Calculations on La2MgMnO6 (I4/m) with PBE yield a volume of the unit cell of 237.0 Å³ and a number of formula units Z of 2.
Calculations on ordered Mg0.4Zn0.6O (R3m) with PBEsol yield a volume of the unit cell (hexagonal axes) of 356.1 Å³ and a number of atoms in the cell of 30.
With r2SCAN+rVV10, we obtain for BaSrScHfO6 (F-43m) a volume of the unit cell of 566.0 Å³ and a number of atoms in the cell of 40.
With PBEsol, we obtain for MgNSc2 (P6_3/mmc) a volume of the unit cell of 139.6 Å³ and a number of formula units Z of 2.